DFT results

compound  space group  case  method  result
CaAl2Si2-type Mg$_{2}$BaAs$_{2}$  -  Mg-on-Ba antisite, in the growth that favours it most  r2SCAN+rVV10 with HSE06 band edges  defect formation energy at the valence band maximum (q = +2) 1.06 eV; defect formation energy at the valence band maximum (q = 0) 0.77 eV
4H-ZnS  P63mc  interstitial S, in the growth that favours it most  r2SCAN with HSE06 band edges  defect formation energy at the valence band maximum (q = +2) 1.57 eV; defect formation energy at the valence band maximum (q = +1) 1.60 eV; defect formation energy at the valence band maximum (q = 0) 2.26 eV; defect formation energy at the valence band maximum (q = -2) 8.47 eV